Calculated properties

1. Ge2SeTe, atomically thin sheet, bilayer, parallel stacking, Se over Ge: rev-vdW-DF2 bilayer binding energy 0.194 J m⁻²